Simulation summary

Crystal  Space group  Method  Bulk over shear modulus  Longitudinal sound speed [km/s]  Transverse sound speed [km/s]  Mean sound speed [km/s]  Debye temperature [K]  Minimum lattice thermal conductivity [W/(m K)]  experiment
C2H4Ba2F2O6S2  P21/c, monoclinic  r²SCAN+rVV10  2.38  4.34  2.25  2.52  320  0.90  -
silver selenide Ag2Se  P4/nmm, tetragonal  r²SCAN+rVV10  2.58  2.68  1.35  1.52  158  0.37  Ag2Se (P212121): Debye temperature = 141 K (298 K)
RbC3O3N7  Pca21, orthorhombic  r2SCAN  2.28  3.30  1.74  1.94  242  0.66  -
ScHSe  P-6m2, hexagonal  r2SCAN  1.30  6.34  3.91  4.31  534  1.4  -